Computed values

Task: estimate the PET-MAD-S 1.6 (machine-learned potential) result for Al3BN2P2 (P3m1).
Answer: bulk modulus B 141 GPa

Task: estimate the r2SCAN result for La3PdAg (P-1).
Answer: bulk modulus B 42 GPa

Task: estimate the r2SCAN result for La4SnBiON (Pmn21).
Answer: bulk modulus B 34 GPa

Q: What does r2SCAN give for AlCaIr2Ta (I-4m2, No. 119)?
A: The bulk modulus B is 148 GPa.

Q: What does r2SCAN give for Si4Ti2V3 (P2_1/c, No. 14)?
A: The bulk modulus B is 180 GPa.

Q: What does PBEsol give for Ga2Mn9SiTi6 (P6_322, No. 182)?
A: The bulk modulus B is 213 GPa.

Q: What does r2SCAN give for AgIn4Ir (I4/mcm, No. 140)?
A: The bulk modulus B is 87 GPa.

Q: What does PET-OMat-S+D3(BJ) (machine-learned potential) give for CdHg4Mg2S7 (R3m, No. 160)?
A: The bulk modulus B is 56 GPa.